Simulation summary

Task: estimate the DFT-r2SCAN result for tetragonal GaCoFe4 (P4/mmm).
Answer: cell volume (6 atoms) 71.52 Å³

Task: estimate the SevenNet-0 (machine-learned potential) result for tetragonal In2MgSiN4 (I-42m).
Answer: cell volume (16 atoms) 215.1 Å³ and volume per atom 13.44 Å³

Q: What does DFT-HSE06 give for Be2Ga5P5Se2 (R3m)?
A: The cell volume V (hexagonal axes, Z = 3) is 824.0 Å³.

Q: What does SevenNet-l3i5 (machine-learned potential) give for tetragonal Ir4Mn (I4/m) (remark: not the ground state)?
A: The cell volume (10 atoms) is 139.5 Å³ and the volume per atom is 13.95 Å³.